Calculated properties

1. RbSrLaI6 (P312): r2SCAN+rVV10 ρ_calc 3.98 g/cm3, E_hull (compound itself excluded from the hull) 61 meV per atom, cohesive energy 3.52 eV per atom